Simulation summary

Task: estimate the r2SCAN result for La2Zn (space group C2/m).
Answer: volume of the conventional unit cell 360.6 Å³, number of formula units Z 4 and volume per atom 30.05 Å³

Q: What does PBEsol give for diamond cubic tin?
A: The cell volume is 278.3 Å³ and the number of atoms in the cell is 8.

Q: What does r2SCAN give for Li5Ni2Si2 (space group P-3m1)?
A: The unit-cell volume (9 atoms) is 115.4 Å³.

Q: What does HISS give for CaYB2O6 (space group R-3)?
A: The cell volume (hexagonal axes) is 367.2 Å³ and the number of atoms in the cell is 30.

Task: estimate the vdW-DF-cx result for CsSnPBr6 (space group P312).
Answer: unit cell volume 355.0 Å³, number of atoms in the cell 9 and volume per atom 39.44 Å³

Q: What does r2SCAN+SOC give for TaNb3V4Al4 (space group Pmm2)?
A: The unit cell volume is 186.1 Å³ and the number of formula units Z is 1.

Task: estimate the PBEsol result for MgHfB4 (space group P6/mmm).
Answer: unit cell volume (6 atoms) 58.26 Å³

Q: What does r2SCAN+rVV10 give for AgAuAs2Te2 (space group Cc)?
A: The cell volume (24 atoms) is 614.2 Å³.

Q: What does PBEsol give for ScHfIr2 (space group Fm-3m)?
A: The cell volume V is 267.6 Å³ and the number of formula units Z is 4.

Task: estimate the r2SCAN result for SrMg4Pd (space group Pmma).
Answer: unit cell volume 299.5 Å³ and number of atoms in the cell 12

Q: What does HSE06 give for ordered YGa1.5Al1.5 (space group Pmmm)?
A: The cell volume is 152.9 Å³ and the number of atoms in the cell is 8.

Task: estimate the rigid-ion Morse (force field) result for Sr2SnZrO6 (space group I4/m).
Answer: volume of the unit cell (20 atoms) 275.0 Å³ and volume per atom 13.75 Å³